At the r2SCAN+U level, RbTl2PuCl6 (P21/c) shows a field gradient Vzz (Rb) of -2.62 ×10²¹ V/m², a field gradient's asymmetry (Rb) of 0.77, a quadrupole coupling size (Rb) of 8.45 MHz, a highest NQR line (Rb) of 4.62 MHz, a field gradient Vzz (Tl) of 4.38 ×10²¹ V/m² and a field gradient's asymmetry (Tl) of 0.13. According to DFT (r2SCAN), TiNb3Cr8 (#156) has a field gradient Vzz (Ti) of 0.45 ×10²¹ V/m², a field gradient's asymmetry (Ti) of 0.00, a quadrupole coupling size (Ti) of 2.70 MHz and a highest NQR line (Ti) of 0.580 MHz. At the DFT (r2SCAN) level, TaNiRuRh (#47) shows a field gradient Vzz (Ta) of -2.44 ×10²¹ V/m², a field gradient's asymmetry (Ta) of 0.56, a quadrupole coupling size (Ta) of 187 MHz, a highest NQR line (Ta) of 38.7 MHz, a field gradient Vzz (Ni) of 0.36 ×10²¹ V/m² and a field gradient's asymmetry (Ni) of 0.53. According to DFT (r2SCAN), Sr3Cu2In3 (#12) has a field gradient Vzz (Cu) of 6.05 ×10²¹ V/m², a field gradient's asymmetry (Cu) of 0.47, a quadrupole coupling size (Cu) of 32.2 MHz and a highest NQR line (Cu) of 16.7 MHz. According to r2SCAN+rVV10, C12H14ClN5O4 (P-1) has a field gradient Vzz (Cl) of 33.8 ×10²¹ V/m², a field gradient's asymmetry (Cl) of 0.17, a quadrupole coupling size (Cl) of 66.9 MHz and a highest NQR line (Cl) of 33.6 MHz. According to DFT (r2SCAN), Ti3Co2In3 (#189) has a field gradient Vzz (Ti) of 3.71 ×10²¹ V/m², a field gradient's asymmetry (Ti) of 0.23, a quadrupole coupling size (Ti) of 22.2 MHz, a highest NQR line (Ti) of 4.72 MHz, a field gradient Vzz (Co) of 2.61 ×10²¹ V/m² and a field gradient's asymmetry (Co) of 0.00. According to r2SCAN+rVV10, SrGdCuTeSe2 (Cmcm) has a field gradient Vzz (Te) of -10.8 ×10²¹ V/m², a field gradient's asymmetry (Te) of 0.08, a field gradient Vzz (Se) of 9.67 ×10²¹ V/m² and a field gradient's asymmetry (Se) of 0.19. At the r2SCAN+U level, Mg(VO)2(PO4)2 (C2/m) shows a field gradient Vzz (Mg) of -0.96 ×10²¹ V/m², a field gradient's asymmetry (Mg) of 0.29, a quadrupole coupling size (Mg) of 4.62 MHz, a highest NQR line (Mg) of 1.36 MHz, a field gradient Vzz (V) of 11.1 ×10²¹ V/m² and a field gradient's asymmetry (V) of 0.06. At the DFT (r2SCAN) level, Gd2Fe2I (#194) shows a field gradient Vzz (Gd) of 2.36 ×10²¹ V/m², a field gradient's asymmetry (Gd) of 0.00, a quadrupole coupling size (Gd) of 72.5 MHz, a highest NQR line (Gd) of 36.2 MHz, a field gradient Vzz (Fe) of 5.17 ×10²¹ V/m² and a field gradient's asymmetry (Fe) of 0.00. According to r2SCAN+U, Ba2CaPuO6 (#12) has a field gradient Vzz (Ba) of -5.82 ×10²¹ V/m², a field gradient's asymmetry (Ba) of 0.70, a quadrupole coupling size (Ba) of 33.2 MHz, a highest NQR line (Ba) of 17.9 MHz, a field gradient Vzz (Ca) of -0.62 ×10²¹ V/m² and a field gradient's asymmetry (Ca) of 0.43. According to DFT (r2SCAN), CaYPd2 (P4/mmm) has a field gradient Vzz (Pd) of -0.74 ×10²¹ V/m², a field gradient's asymmetry (Pd) of 0.00, a quadrupole coupling size (Pd) of 11.8 MHz and a highest NQR line (Pd) of 3.54 MHz. At the r2SCAN+rVV10 level, RbTl2GeS3 (#12) shows a field gradient Vzz (Rb) of -3.42 ×10²¹ V/m², a field gradient's asymmetry (Rb) of 0.41, a quadrupole coupling size (Rb) of 11.1 MHz, a highest NQR line (Rb) of 5.68 MHz, a field gradient Vzz (Ge) of -4.97 ×10²¹ V/m² and a field gradient's asymmetry (Ge) of 0.56. At the r2SCAN+U level, Mn7O12 (Im-3) shows a field gradient Vzz (O) of -9.87 ×10²¹ V/m², a field gradient's asymmetry (O) of 0.61, a quadrupole coupling size (O) of 6.11 MHz and a highest NQR line (O) of 1.73 MHz. According to r2SCAN+rVV10, Cs2ThI8 (C2/m) has a field gradient Vzz (Cs) of -5.22 ×10²¹ V/m², a field gradient's asymmetry (Cs) of 0.08, a quadrupole coupling size (Cs) of 0.433 MHz, a highest NQR line (Cs) of 0.093 MHz, a field gradient Vzz (Th) of -7.23 ×10²¹ V/m² and a field gradient's asymmetry (Th) of 0.67. According to r2SCAN+rVV10, CsTlAsH (#156) has a field gradient Vzz (Cs) of -1.36 ×10²¹ V/m², a field gradient's asymmetry (Cs) of 0.00, a quadrupole coupling size (Cs) of 0.113 MHz, a highest NQR line (Cs) of 0.024 MHz, a field gradient Vzz (Tl) of -10.4 ×10²¹ V/m² and a field gradient's asymmetry (Tl) of 0.00. According to r2SCAN+U, Rb2NaPuBr5 (#36) has a field gradient Vzz (Na) of 0.90 ×10²¹ V/m², a field gradient's asymmetry (Na) of 0.66, a quadrupole coupling size (Na) of 2.27 MHz and a highest NQR line (Na) of 1.22 MHz.